Simulation summary

According to r2SCAN and HSE06, Ag$_{2}$Ru$_{2}$O$_{7}$ (space group #12) has an optical dielectric constant of 8.02, a lattice contribution to the permittivity ε$_{latt}$ of 4.04, an index of refraction (n) of 2.83, a birefringence of 0.762, a reflectance in the transparent region below the gap of 0.229 and a clamped-ion polarisability of 28.3 Å³ per formula unit.
According to PET-OMAD-S (machine-learned potential), SrCu (space group #139) has a mean atomic volume of 32 Å³/atom.